Simulation summary

- Eu2IrH5 [I4mm]: r2SCAN shifted to the HSE06 gap calculated E_onset − Eg 0.17 eV, photon energy hν at the 10 per micron onset of direct absorption 1.12 eV, direct absorption coefficient at 589 nm 30 per μm, η_max of an ideal 0.5 μm thick solar cell (direct transitions only) 25.4 %
- C5H9NO3S [P-1]: r2SCAN+rVV10 E_form -0.31 eV atom⁻¹
- MgZn2F6 [P42/mnm], temp. 300 K: r²SCAN κ_lat (a axis) 7.0 W/mK, lattice thermal conductivity along [010] 7.0 W/mK, lattice thermal conductivity along the c axis 8.2 W/mK
- La2Al4O9 [Pbam]: r²SCAN density-of-states mass of conduction electrons 4.0 mₑ, conduction band effective density of states Nc at 300 K 2e+20 cm^-3, energy distance from the lowest conduction band to the next 0.00 eV, effective mass (holes) 5.9 mₑ, hole DOS effective mass 11 mₑ, valence band effective density of states Nv at 300 K 9.5e+20 cm^-3
- ZrTe2At2 [P-1]: r2SCAN+rVV10 Vzz(Zr) -1.80 ×10²¹ V/m², (Vxx − Vyy)/Vzz at the Zr site 0.60, Zr NQCC (absolute value) 7.66 MHz, highest Zr NQR frequency 2.17 MHz
- NaCaMgZrCo3Si3 [P4/nmm]: phonons alone in PBEsol, at 300 K electron MFP at 300 K 7.0 nm
- Zr4NiGe [I422], Sb substituting for Ge, 1 in 4: TM (remark: doubtful: it includes the strain energy of another functional's geometry) substitutional energy 0.37 eV
- Ge2SbTe4 [C2/m]: G0W0@r2SCAN reduction in band dispersion at EF by G₀W₀ corrections to r²SCAN -2 %, occupied quasiparticle bandwidth from one-shot GW on r2SCAN 5.40 eV, G0W0 quasiparticle weight at the Fermi level (r2SCAN starting point) 0.711
- ordered Rb0.5Li0.5NpTe2 [Cmcm]: r2SCAN+rVV10 magnetic moment 0.00 μ_B/atom
- ZnGeWO6 [P-31c]: r²SCAN mean atomic volume 10.1 Å³ per atom
- BeCoI4 [I-4]: r2SCAN+U+rVV10 E_form -0.46 eV atom⁻¹
- Nb4InC2S [P-6m2]: r²SCAN carbon 2p occupation number per atom 3.2, occupied C 2p band center relative to the Fermi level -4.88 eV, sulfur 3p occupation number per atom 4.5, occupied S 3p band center relative to the Fermi level -5.90 eV
- Rb2N2Cl [C2/m]: r2SCAN+rVV10 mean atomic volume 26.9 Å³ per atom
- In2AlCrS6 [C2/c]: r²SCAN mean atomic volume 20.9 Å³ per atom
- β-GeS2 [P21/c], Sb_Ge center, 4e Wyckoff site, (x, y, z) = (0.34, 0.5, 0.7): r2SCAN+rVV10 with HSE06 band edges 0–0 transition energy for electron capture starting from charge state +1 1.88 eV, Franck–Condon relaxation energy on electron trapping by the +1 charge state 0.68 eV, mean phonon energy ħω for electron capture at q = +1 37 meV, lower bound on the Huang–Rhys factor S for electron capture in charge state +1 18.3, classical ΔEb for nonradiative electron capture at charge +1 0.52 eV, free-to-bound emission peak (radiative electron capture, initial q = +1) 1.20 eV
- TiGeO4 [I-4m2]: r²SCAN electron polaron coupling constant α 2.17, polaron binding energy E_pol (electron) 209 meV, electron-polaron mass m_pol 2.4 mₑ, Fröhlich α (holes) 2.80, hole polaron binding energy 274 meV, hole effective mass including the polaron correction 4.6 mₑ
- NbVO5 [P21/c]: r²SCAN niobium 4d occupation number per atom 2.4, DOS-weighted average of E − E_VBM over occupied Nb 4d states -3.65 eV, vanadium 3d occupation number per atom 2.9, DOS-weighted average of E − E_VBM over occupied V 3d states -3.20 eV, oxygen 2p occupation number per atom 4.8, DOS-weighted average of E − E_VBM over occupied O 2p states -2.21 eV
- BaCuInF7 [C2/c], temp. 300 K: r²SCAN third- to second-order force ratio F3/F2 in percent at classical thermal displacements 22, Γ_4ph as a percentage of Γ_total for heat-carrying phonons 17, tunnelling contribution as a percentage of thermal conductivity 26
- Sr2La2O5 [C2/c], temperature: 300: derived from AMSET without the carriers' screening of phonons (r2SCAN's bands fitted to HSE06's, with spin-orbit coupling), and from the phonons' Boltzmann equation (r2SCAN) dimensionless figure of merit at 600 K, optimised over electron concentration, with the phonon thermal conductivity scaled from 300 K 0.052
- Ga4In2PSb5 [P3m1], (11-20) plane strained biaxially by +2.4%, remaining dimensions unchanged: r²SCAN calculated band gap 0.00 eV
- Sr2CaZn [P4mm]: r²SCAN crystallographic density Dx 3.00 g/cm3
- YScIn2N4 [Cmmm]: rVV10 calculated band gap 0.00 eV
- kesterite-type Ag2ZnGeS4: r²SCAN static dielectric constant 9.2
- AlHfBO5 [P21/c]: r²SCAN magnetic moment 0.00 μ_B/atom